Simulation summary

- HfN(100) on Mg2Ge(111): r²SCAN+rVV10 with HSE06 band edges (remark: this method failed a lab check: a barrier's change between two metals on one substrate) electron Schottky barrier -0.12 eV, hole Schottky barrier 0.54 eV
- YGe(111) on LiF(100): r²SCAN+rVV10 with HSE06 band edges (remark: this method failed a lab check: a barrier's change between two metals on one substrate) electron Schottky barrier 4.60 eV, hole Schottky barrier 7.25 eV
- Ag(111) on LiGaO2(010) (β-NaFeO2 structure): r²SCAN+rVV10 with HSE06 band edges electron Schottky barrier 1.92 eV
- Pm-3m RuAl(111) on F-43m ZnS(111)A, fit 3: r²SCAN+rVV10 with HSE06 band edges (remark: this method failed a lab check: a barrier's change between two metals on one substrate) electron Schottky barrier 1.23 eV, hole Schottky barrier 2.17 eV
- Si(100) with a HfSi2 overlayer, with Cl segregation: r²SCAN with HSE06 band edges (remark: this method failed its lab check) electron Schottky barrier 0.27 eV, hole Schottky barrier 0.85 eV
- Cmcm ZrTe5(010) on Pmn21 Ag3PSe4(010): r²SCAN+rVV10 with HSE06 band edges (remark: this method failed a lab check: a barrier's change between two metals on one substrate) electron Schottky barrier 0.225 eV, hole Schottky barrier 1.10 eV
- Ge(111) with a LaNi3 overlayer: r²SCAN with HSE06 band edges (remark: this method failed its lab check) electron Schottky barrier 0.56 eV, hole Schottky barrier 0.09 eV
- Pt(111) on GaS(0001), coincidence cell 2: r²SCAN+rVV10 with HSE06 band edges (remark: this method failed a lab check: a barrier's change between two metals on one substrate) electron Schottky barrier 0.819 eV, hole Schottky barrier 1.46 eV
- P6/mmm SrAg5(0001) on I-42m NiSi3P4(101): r²SCAN+rVV10 with HSE06 band edges (remark: this method failed a lab check: a barrier's change between two metals on one substrate) electron Schottky barrier 0.62 eV, hole Schottky barrier 0.30 eV
- Ir(100) on hexagonal GaN(11-20): r²SCAN+rVV10 with HSE06 band edges (remark: this method failed a lab check: a barrier's change between two metals on one substrate) electron Schottky barrier 1.49 eV, hole Schottky barrier 1.71 eV; vs experimental value: Ir on GaN: Schottky barrier for electrons 1.12 eV
- VPd2 on 6H-SiC(000-1): r²SCAN with HSE06 band edges (remark: this method failed its lab check) electron Schottky barrier 1.05 eV, hole Schottky barrier 1.85 eV
- AlN(10-10) with a Nb overlayer: r²SCAN with HSE06 band edges (remark: this method failed its lab check) electron Schottky barrier 2.59 eV, hole Schottky barrier 3.02 eV
- Pbcn W2C(101) on C2/c Y2SiO5(10-1): r²SCAN+rVV10 with HSE06 band edges (remark: this method failed a lab check: a barrier's change between two metals on one substrate) electron Schottky barrier 2.06 eV, hole Schottky barrier 4.50 eV
- Ti5Te4(100) on AlInN2(010) [wurtzite (10-10)]: r²SCAN+rVV10 with HSE06 band edges (remark: this method failed a lab check: a barrier's change between two metals on one substrate) electron Schottky barrier 0.45 eV, hole Schottky barrier 2.06 eV
- Pm(0001) on MgCN2(01-12): r²SCAN+rVV10 with HSE06 band edges (remark: this method failed a lab check: a barrier's change between two metals on one substrate; 4f levels left out) electron Schottky barrier 1.38 eV, hole Schottky barrier 3.65 eV
- TiAl2 on CdS(0001): r²SCAN with HSE06 band edges (remark: this method failed its lab check) electron Schottky barrier -0.42 eV, hole Schottky barrier 2.58 eV